First-principles data

Crystal, Space group, System, Method, Volume per atom [Å3/atom]
LiCuInF₆, "P4₂nm, No. 102", -, r²SCAN, 11.7
Mg₃HgS₄, "P4̄3m, No. 215", pressurized to 3 GPa, GGA-PBEsol, 22.1
Cs₂PaTeI₅, "I4mm, No. 107", -, r²SCAN+rVV10, 45.1
IrRhZnAl, "F4̄3m, No. 216", -2.4% biaxial strain parallel to (110), optB88-vdW, 13.3
Ru₄Ta₅O₁₈, "P4₂/mnm, No. 136", -, r²SCAN, 11.2
Zr₄Co₃NiBi₄, "P4̄3m, No. 215", -, HSE, 19.5
RbK₂ZrTeBrF₄, "I4mm, No. 107", -, r²SCAN, 27.6
Mg₁₁Mn₂O₁₃, "Immm, No. 71", -, r²SCAN+U, 9.6
Ca₉In₄, "I4/m, No. 87", -, r²SCAN, 33.1
Sn₂PTeSe₃, "C2, No. 5", -, r²SCAN, 28.5
K₄U₃Si₄O₁₇, "C2/m, No. 12", -, r²SCAN+U, 17.1
UOs₃, "Pm3̄m, No. 221", -, r²SCAN, 16.1
Ba₈Sr₂Ga, "C2/m, No. 12", -, r²SCAN, 57.9
W₂Cu, "Fmmm, No. 69", -, r²SCAN-L, 14.8
Li₂CrSnF₆, "P1, No. 1", -, r²SCAN+U, 13.1
AgRhSe₂, "R3̄m, No. 166", -, r²SCAN, 19.4